FrCdCmSe3 [Cmcm] by r2SCAN+rVV10 shifted to the HSE06 gap -> onset of direct absorption at 1 per μm 2.95 eV, calculated onset above band gap 0.07 eV, onset of direct absorption at 10 per μm 3.37 eV, direct absorption at 589 nm 0.00 per μm, efficiency of an ideal solar cell 0.5 μm thick by direct absorption 5.1 %
AgF6MgRh [P-31c] by r2SCAN shifted to the HSE06 gap -> onset of direct absorption at 1 per μm 4.02 eV, calculated onset above band gap 0.08 eV, onset of direct absorption at 10 per μm 4.06 eV, direct absorption at 589 nm 0.00 per μm, efficiency of an ideal solar cell 0.5 μm thick by direct absorption 0.0 %
CsRb2LiBr4 [Cmcm] by r2SCAN+rVV10 shifted to the HSE06 gap -> onset of direct absorption at 1 per μm 5.52 eV, calculated onset above band gap 0.12 eV, onset of direct absorption at 10 per μm 6.36 eV, direct absorption at 589 nm 0.00 per μm, efficiency of an ideal solar cell 0.5 μm thick by direct absorption 0.0 %
C6H4N2O2S [P21/c] by r2SCAN+rVV10 shifted to the HSE06 gap -> onset of direct absorption at 1 per μm 3.58 eV, calculated onset above band gap 0.00 eV, onset of direct absorption at 10 per μm 3.62 eV, direct absorption at 589 nm 0.00 per μm, efficiency of an ideal solar cell 0.5 μm thick by direct absorption 1.0 %
Ca6EuO(PO4)4 [R-3m] by r2SCAN shifted to the HSE06 gap -> onset of direct absorption at 1 per μm 4.66 eV, calculated onset above band gap 0.76 eV, onset of direct absorption at 10 per μm 9.23 eV, direct absorption at 589 nm 0.00 per μm, efficiency of an ideal solar cell 0.5 μm thick by direct absorption 0.0 %
Na3O8PtRh3 [R-3m] by r2SCAN shifted to the HSE06 gap -> onset of direct absorption at 1 per μm 3.20 eV, calculated onset above band gap 0.05 eV, onset of direct absorption at 10 per μm 3.72 eV, direct absorption at 589 nm 0.00 per μm, efficiency of an ideal solar cell 0.5 μm thick by direct absorption 2.6 %
Ba5O11Sb2 [C2/c] by r2SCAN shifted to the HSE06 gap -> onset of direct absorption at 1 per μm 5.28 eV, calculated onset above band gap 0.68 eV, onset of direct absorption at 10 per μm 6.13 eV, direct absorption at 589 nm 0.00 per μm, efficiency of an ideal solar cell 0.5 μm thick by direct absorption 0.0 %
Li2BaThBr8 [P2/m] by r2SCAN+rVV10 shifted to the HSE06 gap -> onset of direct absorption at 1 per μm 4.77 eV, calculated onset above band gap 0.10 eV, onset of direct absorption at 10 per μm 5.10 eV, direct absorption at 589 nm 0.00 per μm, efficiency of an ideal solar cell 0.5 μm thick by direct absorption 0.0 %